Simulation summary

crystal & space group & system & theory & remark & result & experiment \\
\hline
NbP2 & C2/m & -3% biaxial strain in the (010) plane & vdW-DF & - & atomic volume 16.2 A^3/atom & - \\
monoclinic Ba$_{5}$Sb$_{8}$S$_{17}$ & C2/c, #15 & - & r2SCAN+rVV10 & - & Ba 5p PDOS per atom integrated over occupied states 6.0; barium 5p band centre (filled states only, valence band top at zero) -12.14 eV; Sb 5s PDOS per atom integrated over occupied states 1.8; antimony 5s band centre (filled states only, valence band top at zero) -8.13 eV; Sb 5p PDOS per atom integrated over occupied states 2.4; S 3p PDOS per atom integrated over occupied states 4.9 & - \\
tetragonal Al$_{3}$Mn$_{2}$V & P4mm, #99 & - & r2SCAN & - & optical dielectric constant (real part, 633 nm) 4.4; absorptive part ε$_{2}$ of the complex permittivity for 633 nm light 19 & - \\
perovskite RhBiO$_{3}$ & - & - & r2SCAN & - & elastic stiffness C44 44.5 GPa; elastic stiffness C55 91.0 GPa; elastic stiffness C66 76.3 GPa & - \\
alpha-quartz GeO$_{2}$ & P3$_{2}$21, #154 & - & DD-r2SCANH & - & calculated energy gap 7.20 eV & band gap = 6.6 eV (hexagonal, quartz type) \\
orthorhombic Al$_{8}$Ni$_{6}$MgTb$_{2}$Si & Cmmm, #65 & - & PBEsol & - & atomic volume 15.0 A^3/atom & - \\
TaN(100) (Fm-3m) grown on YScO$_{3}$(100) (Pnma) & - & - & r2SCAN+rVV10 & this method failed a lab check: work of separation & interface separation energy 2.42 J/m2 & - \\
Ca2Pt2Zn15 & R-3m & - & r2SCAN & - & atomic volume 15.8 A^3/atom & - \\